Simulation summary

At the r²SCAN level, Y3Mg3CuAuZn in P-6 shows a real part ε1 of the complex permittivity for 633 nm light of -11 and an imaginary part of the dielectric function at 633 nm of 18.
According to r²SCAN+U, Cu2TaF8 in P-3m1 has a real part ε1 of the complex permittivity for 633 nm light of 2.1 and an imaginary part of the dielectric function at 633 nm of 0.20.
At the r²SCAN level, HfRhP in No. 62 shows a real part ε1 of the complex permittivity for 633 nm light of 11 and an imaginary part of the dielectric function at 633 nm of 24.
According to r²SCAN+rVV10, La4RuSeS2 in No. 10 has a real part ε1 of the complex permittivity for 633 nm light of 7.1 and an imaginary part of the dielectric function at 633 nm of 8.1.